Computed values

When GaInSc2N4 (R3m, No. 160) is calculated with DFT-LDA, the cell volume (hexagonal axes) is 261.1 Å³, the number of formula units Z is 3 and the volume per atom is 10.88 Å³.
We ran GFN1-xTB (tight binding) on Al2GaP3 (I-4m2, No. 119) and found that its unit-cell volume is 261.2 Å³ and its number of formula units Z is 2.
When Al4InCo5 (P4/mmm, No. 123) is calculated with DFT (r2SCAN), the unit cell volume is 121.4 Å³ and the number of atoms in the cell is 10.
When Cr3C2 (chrome carbide) (Pnma, No. 62) is calculated with vdW-DF3-opt2, the unit cell volume (Z = 4) is 172.6 Å³ and the volume per atom is 8.630 Å³.
We ran DFT (r2SCAN) on Ta7Pt (I4/mmm) and found that its unit cell volume (16 atoms) is 280.1 Å³.
We ran DFT (PBEsol) on Gd4O4SeS (C2/m, No. 12) and found that its cell volume V is 341.8 Å³ and its number of atoms in the cell is 20.
When WTiNa2N4 (I-4, No. 82) is calculated with MS-PBEl, the cell volume is 241.9 Å³, the number of atoms in the cell is 16 and the volume per atom is 15.12 Å³.
When Cu3TlS2 (C2/m, No. 12) is calculated with DFT (PBEsol), the unit cell volume is 413.1 Å³ and the number of atoms in the cell is 24.
When Co3Al2Fe (P-3m1) is calculated with EAM (force field), the volume of the conventional unit cell (Z = 1) is 74.43 Å³ and the volume per atom is 12.40 Å³.
We ran PET-MAD-S 1.6 (machine-learned potential) on Cu2GeS3 (copper germanium sulfide) (P31m, No. 157) and found that its unit-cell volume is 221.7 Å³ and its number of atoms in the cell is 12.
When MgSiO3 (Pbcn) is calculated with DFT (r2SCAN), the volume of the unit cell (40 atoms) is 430.0 Å³.
When Mo3InS3 (P6_3/m, No. 176) is calculated with DFT (r2SCAN), the conventional cell volume is 291.2 Å³, the number of atoms in the cell is 14 and the volume per atom is 20.80 Å³.
When Zn2N2H14B2 (P1, No. 1) is calculated with DFT (PBE), the unit cell volume (Z = 1) is 213.4 Å³.
When CoBaN (P6_3/mmc, No. 194) is calculated with r2SCAN+rVV10, the unit cell volume (Z = 2) is 142.4 Å³ and the volume per atom is 23.74 Å³.
We ran DFT (PBEsol) on RhKF6 (R-3m, No. 166) and found that its conventional cell volume (hexagonal axes, Z = 3) is 360.5 Å³.
When TlPt2 (P6_3/mmc, No. 194) is calculated with DFT (r2SCAN), the cell volume (6 atoms) is 106.3 Å³.
When PtRhMg6 (I4/mmm, No. 139) is calculated with DFT (r2SCAN), the conventional cell volume is 298.4 Å³ and the number of atoms in the cell is 16.
We ran PET-OMAD-S (machine-learned potential) on Cd2Zn2RhSc (Imm2, No. 44) and found that its conventional cell volume (12 atoms) is 197.3 Å³.
When ZnVHf (P4/nmm, No. 129) is calculated with DFT (PBEsol), the cell volume (6 atoms) is 97.52 Å³ and the volume per atom is 16.25 Å³.
We ran DFT (PBEsol) on Sn2SiGe3 (Cm, No. 8) and found that its conventional cell volume is 312.3 Å³ and its number of formula units Z is 2.
When Al3PtHf3Si2 (P-62m, No. 189) is calculated with TPSS, the unit cell volume is 149.3 Å³, the number of formula units Z is 1 and the volume per atom is 16.59 Å³.
When BiSrPbSbO6 (F-43m, No. 216) is calculated with DFT (r2SCAN), the unit-cell volume (40 atoms) is 610.2 Å³ and the volume per atom is 15.26 Å³.
We ran DFT (r2SCAN) on U3BC3 (P4/mmm, No. 123) and found that its unit cell volume is 99.05 Å³, its number of formula units Z is 1 and its volume per atom is 14.15 Å³.
We ran AM05 on Fe3P (I-4) and found that its cell volume is 339.5 Å³ and its number of formula units Z is 8.
We ran DFT (r2SCAN) on HgZnLi2Fr2Se4 (C222, No. 21) and found that its conventional cell volume is 562.7 Å³ and its number of formula units Z is 2.
We ran DFT (r2SCAN) on IrFe3Sc2 (P6_3/mmc, No. 194) and found that its unit cell volume (Z = 2) is 182.3 Å³.
When cubic perovskite potassium nickel trifluoride is calculated with MS2, the volume of the conventional unit cell (Z = 1) is 64.30 Å³ and the volume per atom is 12.86 Å³.
We ran LAK on Al2AuZr (P4/mmm, No. 123) and found that its volume of the unit cell (4 atoms) is 71.33 Å³.
We ran DFT-LDA on PdGa (Pm-3m) and found that its unit cell volume is 28.04 Å³, its number of atoms in the cell is 2 and its volume per atom is 14.02 Å³.
We ran hybrid DFT (HSE06) on Ga4N2AsSb (P3m1) and found that its unit cell volume (8 atoms) is 141.1 Å³.
When NiPt2CoSi4 (Pm, No. 6) is calculated with SevenNet-0 (machine-learned potential), the unit cell volume (Z = 1) is 109.8 Å³.
When AlSi2O8P (P1, No. 1) is calculated with DFT (r2SCAN), the unit cell volume is 170.3 Å³, the number of formula units Z is 1 and the volume per atom is 14.19 Å³.